AuInSn2 [#123]
functional: DFT (r2SCAN)
theoretical band gap Eg: 0.00 eV

CaZn2As2(0001)/Sc2O2S(0001) heterointerface
functional: r²SCAN+rVV10 with HSE06 band edges
valence-band edge of CaZn2As2 above that of Sc2O2S: 2.29 eV
conduction-band edge of CaZn2As2 above that of Sc2O2S: 0.26 eV

MgInGe [#189]
functional: DFT (r2SCAN)
remark: metallic, and in good metals electrons carry most of the heat
bulk modulus divided by modulus of rigidity: 2.97
longitudinal sound velocity: 3.83 km s⁻¹
transverse acoustic velocity: 1.84 km s⁻¹
Debye-averaged speed of sound: 2.07 km s⁻¹
Debye temp.: 222 K
minimal lattice thermal conductivity (k_min): 0.54 W m⁻¹ K⁻¹

CaZnTe2 [#162]
functional: DFT (LDA)
formation energy: -0.80 eV atom⁻¹